First-principles data

Crystal	Space group	Method	Result
orthorhombic RbCuS	Cmcm	r²SCAN+rVV10	cell volume V (Z = 4) 321.2 Å³; volume per atom 26.77 Å³
SrLiZn2Ga	Imm2	HSE12+SOC	cell volume V (10 atoms) 217.4 Å³; volume per atom 21.74 Å³
monoclinic NaAlMoO4F2	P2_1/c	DFT (r2SCAN)	cell volume V (36 atoms) 464.8 Å³; volume per atom 12.91 Å³
BiSbS3	R3m	DFT (LDA)	cell volume V (hexagonal axes) 356.4 Å³; number of atoms in the cell 15; volume per atom 23.76 Å³
tetragonal RhPt4Al5	P4/m	DFT-PBEsol	cell volume V 141.2 Å³; number of atoms in the cell 10
tetragonal RbAc2GaSb2O10	P4/mmm	hybrid DFT (HSE06)	cell volume V 233.9 Å³; number of atoms in the cell 16
tetragonal CaCu6Si2	P4/mmm	DFT (r2SCAN)	cell volume V 126.4 Å³; number of formula units Z 1
orthorhombic NaMn2F6	Fdd2	r²SCAN+U	cell volume V (Z = 8) 1063 Å³
V2S3Se	P3m1	vdW-DF2	cell volume V (6 atoms) 121.4 Å³
monoclinic WI2F6	C2/m	optB86b-vdW	cell volume V (Z = 2) 408.1 Å³
cubic Co17Al15	Fm-3m	DFT (r2SCAN)	cell volume V 1453 Å³; number of atoms in the cell 128
rhombohedral V3CrSe8	R-3m	r²SCAN+rVV10	cell volume V (hexagonal axes, 36 atoms) 761.3 Å³
monoclinic MoW2S6	Cm	PBE+D3(BJ)	cell volume V 311.5 Å³; number of atoms in the cell 18; volume per atom 17.30 Å³
tetragonal SrAu3Ge	I4mm	DFT (r2SCAN)	cell volume V 222.7 Å³; number of atoms in the cell 10
monoclinic ordered Ga0.5Al0.5P	C2/m	vdW-DF-C09	cell volume V 338.5 Å³; number of atoms in the cell 16
SnSe7	P1	r²SCAN+rVV10	cell volume V (48 atoms) 1306 Å³; volume per atom 27.20 Å³
orthorhombic YAgSe2	P2_12_12_1	DFT (r2SCAN)	cell volume V (Z = 4) 398.7 Å³
MgZn2Te3	Imm2	PET-MAD-S 1.6 (machine-learned potential)	cell volume V 361.8 Å³; number of formula units Z 2
HfZrS2Se2	Cm	rev-vdW-DF2	cell volume V (12 atoms) 283.0 Å³
Zr4SiN5	R-3m	BEEF-vdW	cell volume V (hexagonal axes) 342.2 Å³; number of atoms in the cell 30
tetragonal CoIn5	I4/mcm	SevenNet-0 (machine-learned potential)	cell volume V 538.8 Å³; number of formula units Z 4
rutile iridium(IV) oxide	-	DFT-PBEsol	cell volume V (Z = 2) 63.06 Å³
tetragonal Sc5GaN6	P4/mmm	DFT (r2SCAN)	cell volume V 134.2 Å³; number of atoms in the cell 12; volume per atom 11.19 Å³
monoclinic LaAuTe2	Pc	MACE-MPA-0+D3(BJ) (machine-learned potential)	cell volume V (Z = 2) 288.4 Å³; volume per atom 36.05 Å³
cubic Mg2Sc6O	Fm-3m	DFT-PBEsol	cell volume V (Z = 4) 729.8 Å³; volume per atom 20.27 Å³
orthorhombic HoNi4Si2	Pnnm	DFT-PBE	cell volume V (28 atoms) 377.7 Å³
triclinic Ba8PrCr7F40	P1	r²SCAN+U	cell volume V 803.6 Å³; number of formula units Z 1
tetragonal RuAl3	P4/mmm	DFT-PBEsol	cell volume V 56.30 Å³; number of atoms in the cell 4
orthorhombic InGaAl4As6	C222	PBEsol+D3(BJ)	cell volume V (Z = 2) 554.2 Å³
monoclinic K2AuCuS2	C2/m	r²SCAN+D3(BJ)	cell volume V (Z = 2) 332.6 Å³; volume per atom 27.71 Å³
monoclinic Tl2MoO6	C2/c	DFT (r2SCAN)	cell volume V 950.4 Å³; number of formula units Z 8; volume per atom 13.20 Å³
tetragonal CeFe2Si2	I4/mmm	DFT (r2SCAN)	cell volume V (Z = 2) 164.5 Å³